First-principles data

formula; space group; method; remark; result
Mn5Ge3N; P63/mcm; r²SCAN; -; M_tot 0.00 μB per formula unit
intermetallic CoPdPt₂Ni₄; Pmmm; TPSS; another spin order may be lower; total magnetic moment per formula unit 5.78 μB
intermetallic MnFe₂PdNi₈; P4mm; GGA-PBE; another spin order may be lower; total spin moment per formula unit 14.40 μB
Rb₂GeBr₂Cl₂; I4/mmm; r²SCAN+rVV10; -; magnetic moment 0.00 μB/formula unit
manganese iridium zinc boride MnIr₅Zn₂B₂; P4/mbm; r²SCAN; -; M_tot 0.00 μB per formula unit
Ti₁₀BSb₆; P-31m; r²SCAN; -; magnetic moment 0.00 μB per formula unit
manganese tin germanide Mn₃SnGe₂; P6/mmm; LDA; other calculations of this phase find no net moment; net moment 5.19 μB/formula unit
barium gadolinium tantalum oxide Ba₂GdTaO₆; Fm-3m; r²SCAN; -; magnetic moment per formula unit 7.0 μB
CaSbO₂Cl; P2₁/m; r²SCAN; -; magnetic moment 0.00 μB/formula unit
scandium tungsten oxide Sc₃WO₇; C222₁; r²SCAN+U; -; M_tot 0.00 μB per formula unit
mercury cadmium telluride Hg₃Cd₂Te₅; P3m1; r²SCAN+rVV10; -; total magnetic moment 0.00 μB per formula unit
CoTlCrO4; Imma; r²SCAN; -; total magnetization per formula unit 0.00 μ_B